- K2CuHCl6 (P21/c, monoclinic): r2SCAN+rVV10 E above hull 28 meV per atom, cohesive energy 2.92 eV per atom, density 2.43 g/cm^3
- K3NdSm2O6 (C2/m, monoclinic): DFT-r2SCAN (remark: 4f levels left out) E above hull 1 meV per atom, density 5.27 g/cm^3
- Ti3Ni4Sb4 (I-42m, tetragonal): DFT-r2SCAN E above hull 0.0 meV per atom, cohesive energy 4.52 eV per atom, density 7.16 g/cm^3, ΔEf with SOC -0.626 eV per atom
- Cs2KAmBr6 (Fm-3m, cubic): r2SCAN+rVV10 E above hull 39 meV per atom, cohesive energy 3.36 eV per atom, density 4.19 g/cm^3, ΔEf with SOC -1.973 eV per atom